Computed values

- Ac(110)/AlF3(10-14) interface: r²SCAN+rVV10 minimum interfacial distance 2.46 Å, interface dipole barrier -2.93 eV